{"formula": "trigonal CdMgSSe", "sg": "P3m1, no. 156", "xc": "DFT (r2SCAN)", "conventional cell volume [Å³]": 309.5, "number of atoms in the cell": 12}
{"formula": "tetragonal MnAl3", "sg": "I4/mmm, no. 139", "xc": "DFT (r2SCAN)", "unit cell volume (Z = 2) [Å³]": 115.0, "volume per atom [Å³]": 14.37}
{"formula": "orthorhombic HgTe", "sg": "Pnma, no. 62", "xc": "r²SCAN+rVV10", "cell volume [Å³]": 259.0, "number of formula units Z": 4, "volume per atom [Å³]": 32.38}
{"formula": "tetragonal BeCdO2", "sg": "I-42d, no. 122", "xc": "SOGGA", "volume of the unit cell (Z = 4) [Å³]": 165.4, "volume per atom [Å³]": 10.34}
{"formula": "rhombohedral Mn3GeTe2", "sg": "R-3m, no. 166", "xc": "DFT (r2SCAN)", "unit cell volume (hexagonal axes, 18 atoms) [Å³]": 389.2}
{"formula": "BaCrO4", "sg": "I41/amd", "xc": "DFT (PBEsol)", "volume of the unit cell (24 atoms) [Å³]": 419.6}
{"formula": "In8Sb7As", "sg": "Fmm2", "xc": "DFT (PBEsol)", "volume of the unit cell [Å³]": 2162, "number of atoms in the cell": 64}
{"formula": "hexagonal KTaSe2", "sg": "P-6m2, no. 187", "xc": "DFT (r2SCAN)", "volume of the unit cell (4 atoms) [Å³]": 90.59, "volume per atom [Å³]": 22.65}
{"formula": "Ta3SiTe6", "sg": "Pc", "xc": "r²SCAN+rVV10", "unit cell volume [Å³]": 524.4, "number of formula units Z": 2}
{"formula": "tetragonal PbCl2", "sg": "P4_2/mnm, no. 136", "xc": "DFT (r2SCAN)", "unit cell volume [Å³]": 201.6, "number of formula units Z": 2, "volume per atom [Å³]": 33.60}
{"formula": "Pt3Ag2", "sg": "Cmcm", "xc": "DFT (r2SCAN)", "cell volume V (Z = 16) [Å³]": 1272, "volume per atom [Å³]": 15.90}
{"formula": "SrMgP3O2N5", "sg": "P21/c", "xc": "DFT (r2SCAN)", "conventional cell volume [Å³]": 564.0, "number of formula units Z": 4}
{"formula": "rhombohedral Cs3Au3SbAs", "sg": "R3m, no. 160", "xc": "DFT (r2SCAN)", "unit cell volume (hexagonal axes) [Å³]": 861.8, "number of atoms in the cell": 24, "volume per atom [Å³]": 35.91}
{"formula": "monoclinic Y3Pd4In2", "sg": "C2/m, no. 12", "xc": "DFT (r2SCAN)", "cell volume V (18 atoms) [Å³]": 387.5}
{"formula": "RaSrPd2O6", "sg": "P3m1", "xc": "MS1", "conventional cell volume (Z = 1) [Å³]": 152.8}
{"formula": "trigonal Y3LuAl2O9", "sg": "P31m, no. 157", "xc": "DFT (r2SCAN)", "unit cell volume (15 atoms) [Å³]": 189.4, "volume per atom [Å³]": 12.63}